{"compound": "Bi2Si3O9", "space_group": "P63/m, #176", "system": "electrons", "method": "HSE06 + SOC", "Seebeck coefficient at 300 K and a carrier concentration of 1e+18 cm⁻³ [μV K⁻¹]": -548, "Seebeck coefficient at 300 K and a carrier concentration of 1e+19 cm⁻³ [μV K⁻¹]": -352, "Seebeck coefficient at 300 K and a carrier concentration of 1e+20 cm⁻³ [μV K⁻¹]": -167, "Seebeck coefficient at 300 K and a carrier concentration of 1e+21 cm⁻³ [μV K⁻¹]": -55}
{"compound": "Nb9VO25", "space_group": "I-4", "system": "holes", "method": "HSE06 + SOC", "remark": "The holes are so heavy that they may hop rather than move in bands, which the calculation assumes", "Seebeck coefficient at 300 K and a carrier concentration of 1e+18 cm⁻³ [μV K⁻¹]": 657, "Seebeck coefficient at 300 K and a carrier concentration of 1e+19 cm⁻³ [μV K⁻¹]": 459, "Seebeck coefficient at 300 K and a carrier concentration of 1e+20 cm⁻³ [μV K⁻¹]": 263, "Seebeck coefficient at 300 K and a carrier concentration of 1e+21 cm⁻³ [μV K⁻¹]": 90}
{"compound": "Dy2O2CN2", "space_group": "P-3m1, #164", "system": "electrons", "method": "HSE06", "Seebeck coefficient at 300 K and a carrier concentration of 1e+18 cm⁻³ [μV K⁻¹]": -455, "Seebeck coefficient at 300 K and a carrier concentration of 1e+19 cm⁻³ [μV K⁻¹]": -262, "Seebeck coefficient at 300 K and a carrier concentration of 1e+20 cm⁻³ [μV K⁻¹]": -100, "Seebeck coefficient at 300 K and a carrier concentration of 1e+21 cm⁻³ [μV K⁻¹]": -35}
{"compound": "AsSe2", "space_group": "C2/m", "system": "electrons", "method": "HSE06 + SOC", "Seebeck coefficient at 300 K and a carrier concentration of 1e+18 cm⁻³ [μV K⁻¹]": -511, "Seebeck coefficient at 300 K and a carrier concentration of 1e+19 cm⁻³ [μV K⁻¹]": -318, "Seebeck coefficient at 300 K and a carrier concentration of 1e+20 cm⁻³ [μV K⁻¹]": -146, "Seebeck coefficient at 300 K and a carrier concentration of 1e+21 cm⁻³ [μV K⁻¹]": -38}
{"compound": "Li2PbO3", "space_group": "C2/c", "system": "holes", "method": "r2SCAN + SOC", "Seebeck coefficient at 300 K and a carrier concentration of 1e+18 cm⁻³ [μV K⁻¹]": 795, "Seebeck coefficient at 300 K and a carrier concentration of 1e+19 cm⁻³ [μV K⁻¹]": 597, "Seebeck coefficient at 300 K and a carrier concentration of 1e+20 cm⁻³ [μV K⁻¹]": 399, "Seebeck coefficient at 300 K and a carrier concentration of 1e+21 cm⁻³ [μV K⁻¹]": 205}
{"compound": "TlP5 (thallium pentaphosphide)", "space_group": "Pmc21, #26", "system": "holes", "method": "r2SCAN + SOC", "remark": "The undoped crystal's own electrons and holes change the coefficient by 10 μV/K or more up to 10¹⁸ per cm³ at 900 K, and the second set's often at heavier doping and lower temperature too. Those values hang on the gap, and on giving electrons and holes the same relaxation time. r2SCAN usually makes a gap too narrow. HSE06 gives these bands a gap of 1.67 eV", "Seebeck coefficient at 300 K and a carrier concentration of 1e+18 cm⁻³ [μV K⁻¹]": 622, "Seebeck coefficient at 300 K and a carrier concentration of 1e+19 cm⁻³ [μV K⁻¹]": 425, "Seebeck coefficient at 300 K and a carrier concentration of 1e+20 cm⁻³ [μV K⁻¹]": 239, "Seebeck coefficient at 300 K and a carrier concentration of 1e+21 cm⁻³ [μV K⁻¹]": 93}
{"compound": "MgB12C2", "space_group": "C2/c, #15", "system": "electrons", "method": "r2SCAN + SOC", "Seebeck coefficient at 300 K and a carrier concentration of 1e+18 cm⁻³ [μV K⁻¹]": -394, "Seebeck coefficient at 300 K and a carrier concentration of 1e+19 cm⁻³ [μV K⁻¹]": -206, "Seebeck coefficient at 300 K and a carrier concentration of 1e+20 cm⁻³ [μV K⁻¹]": -101, "Seebeck coefficient at 300 K and a carrier concentration of 1e+21 cm⁻³ [μV K⁻¹]": -44}
{"compound": "YRbCs2F6", "space_group": "Fm-3m, #225", "system": "electrons", "method": "r2SCAN + SOC", "Seebeck coefficient at 300 K and a carrier concentration of 1e+18 cm⁻³ [μV K⁻¹]": -400, "Seebeck coefficient at 300 K and a carrier concentration of 1e+19 cm⁻³ [μV K⁻¹]": -209, "Seebeck coefficient at 300 K and a carrier concentration of 1e+20 cm⁻³ [μV K⁻¹]": -66}
{"compound": "Nb2Ru3Sn2", "space_group": "R3m", "system": "electrons", "method": "HSE06 + SOC", "Seebeck coefficient at 300 K and a carrier concentration of 1e+18 cm⁻³ [μV K⁻¹]": -442, "Seebeck coefficient at 300 K and a carrier concentration of 1e+19 cm⁻³ [μV K⁻¹]": -250, "Seebeck coefficient at 300 K and a carrier concentration of 1e+20 cm⁻³ [μV K⁻¹]": -91, "Seebeck coefficient at 300 K and a carrier concentration of 1e+21 cm⁻³ [μV K⁻¹]": -19}
{"compound": "Sr2BN2F", "space_group": "Pnma", "system": "electrons", "method": "r2SCAN + SOC", "Seebeck coefficient at 300 K and a carrier concentration of 1e+18 cm⁻³ [μV K⁻¹]": -395, "Seebeck coefficient at 300 K and a carrier concentration of 1e+19 cm⁻³ [μV K⁻¹]": -205, "Seebeck coefficient at 300 K and a carrier concentration of 1e+20 cm⁻³ [μV K⁻¹]": -64}
{"compound": "ordered GaAs0.25P0.75", "space_group": "P-43m, #215", "system": "electrons", "method": "r2SCAN + SOC", "Seebeck coefficient at 300 K and a carrier concentration of 1e+18 cm⁻³ [μV K⁻¹]": -356, "Seebeck coefficient at 300 K and a carrier concentration of 1e+19 cm⁻³ [μV K⁻¹]": -174, "Seebeck coefficient at 300 K and a carrier concentration of 1e+20 cm⁻³ [μV K⁻¹]": -83, "Seebeck coefficient at 300 K and a carrier concentration of 1e+21 cm⁻³ [μV K⁻¹]": -59}
{"compound": "ordered Cd0.5Zn0.5SnSb2", "space_group": "I-4, #82", "system": "holes", "method": "r2SCAN + SOC", "remark": "The undoped crystal's own electrons and holes change the coefficient by 10 μV/K or more up to 10¹⁹ per cm³ at 300 K, up to 10¹⁹ at 600 K and up to 10²⁰ at 900 K, and the second set's often at heavier doping and lower temperature too. Those values, of which some even have their sign reversed, hang on the gap, and on giving electrons and holes the same relaxation time. r2SCAN usually makes a gap too narrow", "Seebeck coefficient at 300 K and a carrier concentration of 1e+18 cm⁻³ [μV K⁻¹]": 3, "Seebeck coefficient at 300 K and a carrier concentration of 1e+19 cm⁻³ [μV K⁻¹]": 175, "Seebeck coefficient at 300 K and a carrier concentration of 1e+20 cm⁻³ [μV K⁻¹]": 68}